Simulation summary

PBEsol gives In<sub>2</sub>Al<sub>2</sub>PAs<sub>3</sub> (space group No. 38) a cell volume of 395.2 Å³ and a number of formula units Z of 2. r²SCAN gives Sr<sub>2</sub>Ga<sub>2</sub>Te<sub>5</sub> (space group No. 166) a unit cell volume (hexagonal axes) of 968.0 Å³ and a number of formula units Z of 3. PBEsol predicts that Sr2Zn2In2Cd3Ga (space group C2) has a unit cell volume (20 atoms) of 474.7 Å³. PBE predicts that SiIn (space group No. 119) has a conventional cell volume of 85.75 Å³ and a number of atoms in the cell of 4. PBE gives LaRhH<sub>3</sub> (space group No. 221) a volume of the unit cell of 54.85 Å³ and a number of atoms in the cell of 5. r²SCAN gives Fe<sub>2</sub>Pd<sub>3</sub>Pt<sub>2</sub> (space group No. 12) a cell volume (Z = 2) of 203.0 Å³ and a volume per atom of 14.50 Å³. HSEsol gives ordered Hg<sub>0.25</sub>Zn<sub>0.75</sub>S<sub>0.5</sub>Te<sub>0.5</sub> (space group No. 156) a unit-cell volume of 198.7 Å³ and a number of atoms in the cell of 8. rev-vdW-DF2 predicts that Ba2HfSe2S2 (space group I4/mmm) has a cell volume V (14 atoms) of 398.4 Å³ and a volume per atom of 28.46 Å³.